{"compound": "tetragonal Ta2Co", "space_group": "I4/mcm", "method": "PBEsol", "cell volume (12 atoms) [Å³]": 180.7, "volume per atom [Å³]": 15.06}